Within PBEsol+SOC, hexagonal BiCePd (space group P6$_3$/mmc) is found to have a magnetic moment of 0.97 μB/formula unit.
Within DFT-r2SCAN, tetragonal AlPtSc (space group I4mm) is found to have a magnetic moment of 0.00 μB/formula unit.
Within DFT-r2SCAN, scheelite-type CaMoO$_4$ (space group I4$_1$/a) is found to have a magnetic moment of 0.00 μB/formula unit.
Within DFT-r2SCAN, rhombohedral InMg$_5$ (space group R32) is found to have a magnetic moment of 0.00 μB/formula unit.
Within r2SCAN+rVV10, hexagonal HTeY$_2$ (space group P6$_3$mc) (remark: the magnetic order is undecided) is found to have a magnetic moment of 0.63 μB/formula unit.
Within DFT-HSE06, monoclinic MnS$_2$Sc$_2$Se$_2$ (space group Cm) is found to have a magnetic moment of 0.00 μB/formula unit.
Y2Sc4O9 (space group P63cm) was studied in DFT-r2SCAN, where its magnetic moment equals 0.00 μB/formula unit.
monoclinic PtSe$_4$V (space group C2/m) was studied in PBEsol+SOC (remark: another spin order may be lower), where its magnetic moment equals 1.22 μB/formula unit.
rhombohedral AuC$_4$Ta$_5$ (space group R-3m) was studied in DFT-r2SCAN, where its magnetic moment equals 0.00 μB/formula unit.
Mg5O2(AsO4)2 (space group P-1) was studied in r2SCAN+U, where its magnetic moment equals 0.00 μB/formula unit.
Within DFT-r2SCAN, rhombohedral Fe$_2$MnPt (space group R-3m) (remark: not the ground state) is found to have a magnetic moment of 9.71 μB/formula unit.
orthorhombic CoInMn$_2$ (space group Imm2) was studied in DFT-r2SCAN, where its magnetic moment equals 0.00 μB/formula unit.